Calculated properties

r2SCAN+U run on monoclinic Fe1 Na3 O4 (space group C2/c) finished: unit cell volume (Z = 4) = 348.2 Å³
r2SCAN+rVV10 run on triclinic Cl8 Hg2 Tc1 Tl1 (space group P1̄) finished: unit cell volume (Z = 1) = 309.1 Å³
DFT-PBEsol run on C15 ZrV₂ finished: unit cell volume = 381.8 Å³, number of formula units Z = 8
DFT-r2SCAN run on monoclinic Ba2 Se4 Si1 (space group P2₁/m) finished: unit cell volume (Z = 2) = 431.9 Å³, volume per atom = 30.85 Å³
DFT-PBEsol run on tetragonal Ca1 Fe2 Si2 (space group I4/mmm) finished: unit cell volume = 148.7 Å³, number of atoms in the cell = 10
PBE+D3(BJ) run on monoclinic Al1 As4 B3 (space group C2/m) finished: unit cell volume = 502.0 Å³, number of formula units Z = 4, volume per atom = 15.69 Å³
DFT-r2SCAN run on monoclinic Ge1 O6 Te2 (space group C2/c) finished: unit cell volume (36 atoms) = 761.4 Å³, volume per atom = 21.15 Å³
DFT-PBEsol run on orthorhombic Ag2 Ca1 La1 (space group Immm) finished: unit cell volume (8 atoms) = 202.0 Å³
MACE-MPA-0+D3(BJ) (machine-learned potential) run on rhombohedral As7 Ga8 Sb1 (space group R3) finished: unit cell volume (hexagonal axes) = 1043 Å³, number of atoms in the cell = 48
DFT-r2SCAN run on MnPt2Ni4 (space group P-1) finished: unit cell volume = 88.38 Å³, number of atoms in the cell = 7, volume per atom = 12.63 Å³
DFT-r2SCAN run on tetragonal La2 O5 Pd2 (space group P4₂/m) finished: unit cell volume (18 atoms) = 253.3 Å³
DFT-PBEsol run on cubic Co1 Cu1 P1 (space group F4̄3m) finished: unit cell volume = 143.8 Å³, number of formula units Z = 4
PET-OMAD-S (machine-learned potential) run on monoclinic In1 N3 Sc2 (space group P2₁/m) finished: unit cell volume (Z = 2) = 139.3 Å³
DFT-PBEsol run on tetragonal Cu1 Ge2 Ir1 Sr1 (space group I4̄m2) finished: unit cell volume (10 atoms) = 184.8 Å³, volume per atom = 18.48 Å³
vdW-DF-C09 run on monoclinic Ba2 O9 Sr1 Ti3 (space group Cm) finished: unit cell volume = 373.8 Å³, number of atoms in the cell = 30
r2SCAN+rVV10 run on tetragonal Ca2 S1 Se1 (space group I4̄2d) finished: unit cell volume = 522.9 Å³, number of atoms in the cell = 16, volume per atom = 32.68 Å³
DFT-r2SCAN run on tetragonal Hf1 Nb1 Si1 (space group I4/mmm) finished: unit cell volume = 212.5 Å³, number of atoms in the cell = 12, volume per atom = 17.71 Å³
DFT-HSE06 run on hexagonal Ta1 W4 Zr1 (space group P6₃mc) finished: unit cell volume = 214.2 Å³, number of atoms in the cell = 12, volume per atom = 17.85 Å³
TM run on cubic La4 O1 (space group Pm3̄m) finished: unit cell volume (Z = 1) = 137.7 Å³
rVV10 run on trigonal Ge2 In2 O5 (space group P3̄m1) finished: unit cell volume (9 atoms) = 125.6 Å³
DFT-r2SCAN run on hexagonal Bi1 K1 Zn1 (space group P6₃/mmc) finished: unit cell volume = 201.4 Å³, number of formula units Z = 2
AM05 run on trigonal C4 Si2 V1 W1 (space group P3m1) finished: unit cell volume = 88.30 Å³, number of formula units Z = 1
MACE-MPA-0 (machine-learned potential) run on MnAl3O6 (space group R3) finished: unit cell volume (hexagonal axes) = 274.9 Å³, number of atoms in the cell = 30, volume per atom = 9.162 Å³
DFT-PBEsol run on monoclinic Si2 Zr1 (space group P2₁/m) finished: unit cell volume = 97.86 Å³, number of atoms in the cell = 6